{"compound": "AuSn4Sb", "space_group": "C2/c", "method": "DFT-PBEsol", "E_f [eV atom⁻¹]": -0.04}
{"compound": "Ti3Si2N6", "space_group": "R-3m", "method": "DFT (r2SCAN)", "E_f [eV atom⁻¹]": -1.55}